Simulation summary

When MgPt3Si2 (space group C2/m) is calculated with r²SCAN, the resistivity times mean free path along worst axis is 61.5 ×10⁻¹⁶ Ω m². We ran r²SCAN on ScMg2Rh4In (space group #123) and found that its resistivity times mean free path along worst axis is 14.8 ×10⁻¹⁶ Ω m². When Rh4AsP (space group #123) is calculated with r²SCAN, the resistivity times mean free path along worst axis is 11.5 ×10⁻¹⁶ Ω m². We ran r²SCAN on Ti3PtC (space group #74) and found that its resistivity times mean free path along worst axis is 32.5 ×10⁻¹⁶ Ω m². When FeNiRhIr (space group #25) is calculated with r²SCAN, the resistivity times mean free path along worst axis is 12.7 ×10⁻¹⁶ Ω m². We ran r²SCAN on SrCa3Au (space group #8) and found that its resistivity times mean free path along worst axis is 37.4 ×10⁻¹⁶ Ω m² and its spin polarisation of current is 2 %. When TiTa2Mo6 (space group #162) is calculated with r²SCAN, the resistivity times mean free path along worst axis is 9.21 ×10⁻¹⁶ Ω m². We ran r²SCAN on Ta2Co3Ni2 (space group #12) and found that its resistivity times mean free path along worst axis is 20.7 ×10⁻¹⁶ Ω m² and its spin polarisation of current is 26 %. When Cu8Ga2Si (space group #12) is calculated with r²SCAN, the resistivity times mean free path along worst axis is 9.68 ×10⁻¹⁶ Ω m². We ran r²SCAN on Sc4PdAu2Zn (space group R-3m) and found that its resistivity times mean free path along worst axis is 15.6 ×10⁻¹⁶ Ω m². When Sc4NiRh2Au (space group #166) is calculated with r²SCAN, the resistivity times mean free path along worst axis is 9.28 ×10⁻¹⁶ Ω m². We ran r²SCAN on Ta3Ru2Pt (space group Pmma) and found that its resistivity times mean free path along worst axis is 16.6 ×10⁻¹⁶ Ω m². When Ag3F4 (space group I4/mmm) is calculated with r²SCAN, the resistivity times mean free path along worst axis is 24.9 ×10⁻¹⁶ Ω m² and the spin polarisation of current is -95 %. We ran r²SCAN on W2CoB2 (space group #71) and found that its resistivity times mean free path along worst axis is 14.7 ×10⁻¹⁶ Ω m². We ran r²SCAN+rVV10 on HgGeSe (space group #12) and found that its resistivity times mean free path along worst axis is 165 ×10⁻¹⁶ Ω m². When Y2NiRhB2N2 (space group P-4m2) is calculated with r²SCAN, the resistivity times mean free path along worst axis is 15.1 ×10⁻¹⁶ Ω m².